{"formula": "Nd3Au3Bi4", "sg": "I-43d", "case": "(100) surface, ending in half a plane of Nd2Au2 over 2 Bi, from the bulk band edges", "xc": "HSE06", "remark": "4f levels left out", "surface ionization energy [eV]": 4.23}
{"formula": "NH4At", "sg": "P-43m", "case": "(110) surface, 12.3 Å film", "xc": "LDA", "surface ionization energy [eV]": 5.01}
{"formula": "wurtzite MgTe", "sg": "P63mc", "case": "(10-10) surface, ending in MgTe over MgTe, from the bulk band edges", "xc": "r2SCAN+rVV10", "surface ionization energy [eV]": 6.21}
{"formula": "La7GdO12", "sg": "I212121", "case": "(011) surface, ending in LaO2 over O, 2 La, O, LaO2 and Gd, from the bulk band edges", "xc": "HSE06", "surface ionization energy [eV]": 5.03}
{"formula": "(11-20)-oriented rhombohedral CaHgBr2 surface", "sg": "R-3m, #166", "case": "14.5 Å thick layer", "xc": "HSE06", "remark": "doubtful: the result may owe much to the strain of another method's geometry", "surface ionization energy [eV]": 4.89}
{"formula": "SrZnO2", "sg": "P3121", "case": "(10-10) surface, 16.3 Å film", "xc": "PBEsol", "surface ionization energy [eV]": 4.35}
{"formula": "(10-14)-oriented 9R-barium ruthenate surface", "case": "outermost layer 2 O, subsurface Ba, from the bulk band edges", "xc": "r2SCAN", "surface ionization energy [eV]": 4.18}
{"formula": "(011)-oriented triclinic CuAuF5 surface", "sg": "P-1, #2", "case": "outermost layer F, subsurface F and CuAuF, from the bulk band edges", "xc": "HSE06", "surface ionization energy [eV]": 9.46}